Simulation summary

r2SCAN+rVV10 gives AgCuHgSiSe4 (I-4, no. 82) a unit cell volume of 379.2 Å³ and a number of formula units Z of 2. PET-OMat-S (machine-learned potential) gives Co3Ru2Si10 (I4/mmm) a unit-cell volume of 414.6 Å³ and a number of atoms in the cell of 30. PBEsol predicts that MgYIr4 intermetallic (F-43m, no. 216) has a volume of the conventional unit cell (Z = 4) of 405.4 Å³. HSE03 predicts that TiTa2W5 (Pm) has a unit cell volume (Z = 1) of 130.3 Å³ and a volume per atom of 16.28 Å³. PBEsol gives CrB-type ScSi (Cmcm, no. 63) a unit cell volume (8 atoms) of 141.3 Å³. r2SCAN gives TlBi2O6 (thallium bismuth oxide) (P-31m, no. 162) a unit cell volume (9 atoms) of 131.4 Å³. PET-OMat-S (machine-learned potential) gives BeTl2SnTe4 (beryllium thallium tin telluride) (Fmm2, no. 42) a unit cell volume of 3085 Å³, a number of formula units Z of 12 and a volume per atom of 32.13 Å³. r2SCAN predicts that ZrSnS4 (zirconium tin sulfide) (P21, no. 4) has a unit cell volume of 263.8 Å³, a number of formula units Z of 2 and a volume per atom of 21.98 Å³. r2SCAN predicts that Ba5Sb2O2 (Cmmm) has a unit-cell volume of 601.7 Å³ and a number of formula units Z of 2. r2SCAN gives SrNiGa2Ge (strontium nickel gallium germanide) (I4mm, no. 107) a unit cell volume of 189.9 Å³ and a number of formula units Z of 2. GFN1-xTB (tight binding) gives Al6As5P (P31m, no. 157) a cell volume of 258.8 Å³, a number of atoms in the cell of 12 and a volume per atom of 21.57 Å³. r2SCAN gives rock-salt RbF (Fm-3m) a cell volume of 179.0 Å³ and a number of formula units Z of 4. r2SCAN predicts that Pd7Cu intermetallic (Fm-3m, no. 225) has a unit-cell volume (32 atoms) of 465.3 Å³ and a volume per atom of 14.54 Å³. PET-MAD-S 1.6 (machine-learned potential) predicts that Ta4TiNb4 (Fmmm) has a cell volume V (36 atoms) of 651.2 Å³. r2SCAN predicts that LaHfRh intermetallic (I4/mmm, no. 139) has a conventional cell volume of 289.2 Å³ and a number of atoms in the cell of 12. r2SCAN+rVV10 gives PdTaNbSe6 (palladium tantalum niobium selenide) (Cm, no. 8) a unit cell volume (Z = 2) of 400.4 Å³.